Simulation summary

When HfNCl (R-3m, #166) is calculated with MACE-MPA-0+D3(BJ) (machine-learned potential), the unit-cell volume (hexagonal axes) is 304.3 Å³ and the number of formula units Z is 6.
When MoNiP<sub>2</sub> (molybdenum nickel phosphide) (P6<sub>3</sub>/mmc, #194) is calculated with r2SCAN meta-GGA, the unit-cell volume (8 atoms) is 107.0 Å³.
We ran MACE-MPA-0 (machine-learned potential) on Ge4S2SeTe (I-4m2) and found that its unit-cell volume (16 atoms) is 361.8 Å³ and its volume per atom is 22.61 Å³.
We ran r²SCAN+rVV10 on CeCI (C2/m, #12) and found that its unit-cell volume (12 atoms) is 318.4 Å³.
When PdPtAgGa intermetallic (I4/mmm, #139) is calculated with N12, the unit-cell volume is 242.9 Å³ and the number of formula units Z is 4.
We ran DFT-LDA on LiTiRhSn intermetallic (F-43m, #216) and found that its unit-cell volume is 234.8 Å³, its number of formula units Z is 4 and its volume per atom is 14.68 Å³.
We ran r2SCAN meta-GGA on Nb<sub>2</sub>Cr<sub>4</sub>C<sub>3</sub> (niobium chromium carbide) (P-3m1, #164) and found that its unit-cell volume (Z = 1) is 103.5 Å³ and its volume per atom is 11.50 Å³.
We ran DFT (PBEsol) on Rh<sub>4</sub>Cu<sub>3</sub>NiAl<sub>4</sub> intermetallic (Amm2, #38) and found that its unit-cell volume is 367.3 Å³, its number of formula units Z is 2 and its volume per atom is 15.30 Å³.
When CoNiAgAl<sub>3</sub> intermetallic (I4/mmm, #139) is calculated with MACE-MPA-0 (machine-learned potential), the unit-cell volume is 318.1 Å³ and the number of formula units Z is 4.
When SiGe<sub>7</sub> (P-43m, #215) is calculated with MACE-MPA-0 (machine-learned potential), the unit-cell volume is 183.1 Å³ and the number of atoms in the cell is 8.
When YSc<sub>2</sub>Al<sub>3</sub>N<sub>6</sub> (yttrium scandium aluminum nitride) (Amm2, #38) is calculated with r2SCAN meta-GGA, the unit-cell volume is 256.0 Å³ and the number of formula units Z is 2.
We ran PET-MAD-S 1.6 (machine-learned potential) on GeScSbTe<sub>4</sub> (I-4m2, #119) and found that its unit-cell volume is 431.4 Å³ and its number of formula units Z is 2.
We ran r2SCAN meta-GGA on T′-CuEu<sub>2</sub>O<sub>4</sub> and found that its unit-cell volume is 180.2 Å³ and its number of formula units Z is 2.
We ran DFT (PBEsol) on NbRuNiCu intermetallic (Pmmm, #47) and found that its unit-cell volume (4 atoms) is 52.04 Å³.
We ran r2SCAN meta-GGA on Pd<sub>4</sub>H<sub>3</sub> (palladium hydride) (Pm-3m, #221) and found that its unit-cell volume is 66.92 Å³, its number of formula units Z is 1 and its volume per atom is 9.560 Å³.
When TiTlAuAg<sub>2</sub>Se<sub>4</sub> (P-42m, #111) is calculated with r2SCAN meta-GGA, the unit-cell volume (Z = 1) is 256.1 Å³.
When MoWTl<sub>2</sub>O<sub>8</sub> (molybdenum tungsten thallium oxide) (Immm, #71) is calculated with PET-OMat-S (machine-learned potential), the unit-cell volume (24 atoms) is 329.2 Å³.
We ran r2SCAN meta-GGA on Ca<sub>2</sub>Mg<sub>3</sub>La intermetallic (P4/mmm, #123) and found that its unit-cell volume (6 atoms) is 189.0 Å³.
We ran DFT (PBE) on Fe<sub>3</sub>SbO<sub>7</sub> (R3m, #160) and found that its unit-cell volume (hexagonal axes, 33 atoms) is 443.8 Å³.
We ran DFT (PBE) on CrO<sub>2</sub>Cl<sub>2</sub> (P2<sub>1</sub>, #4) and found that its unit-cell volume (Z = 2) is 298.7 Å³ and its volume per atom is 29.87 Å³.
When Tm<sub>3</sub>Zr intermetallic (P2<sub>1</sub>/m, #11) is calculated with r2SCAN meta-GGA, the unit-cell volume (8 atoms) is 227.1 Å³.
When RbScS<sub>2</sub> (rubidium scandium sulfide) (R-3m, #166) is calculated with WC, the unit-cell volume (hexagonal axes, Z = 3) is 283.8 Å³.
We ran r2SCAN meta-GGA on HfLaNO<sub>2</sub> (Pmma, #51) and found that its unit-cell volume is 140.0 Å³, its number of atoms in the cell is 10 and its volume per atom is 14.00 Å³.
When Zr<sub>3</sub>Rh<sub>2</sub>Pt intermetallic (P4/mmm, #123) is calculated with WC, the unit-cell volume (Z = 1) is 106.1 Å³.